Simulation summary

Crystal; Space group; Functional; R2SCAN gap with the coupling [eV]
Tl2BaS2; R-3m; r2SCAN + SOC; 1.78
LiPdRhO4; Imma, no. 74; r2SCAN + SOC; 0.46
KLiCeO3; P21/m, no. 11; r2SCAN + SOC; 2.50
Na6MgBr6Cl2; Fm-3m, no. 225; r2SCAN + SOC; 5.17
BaBi2S4; Cmcm; r2SCAN + SOC; 0.52
C26H38N4O8P2; P-1; r2SCAN + SOC; 3.07
CuScSe2; C2/m, no. 12; r2SCAN + SOC; 0.69
LiNbRhIn; F-43m, no. 216; r2SCAN + SOC; 0.73
BiCdInCl6; P-31c, no. 163; r2SCAN + SOC; 2.03
C8H13NO7; P-1; r2SCAN + SOC; 3.05
Sr2ZnTeS5; Cmc21, no. 36; r2SCAN + SOC; 0.69
C6H16N2O7P2Zn; P-1, no. 2; r2SCAN + SOC; 5.66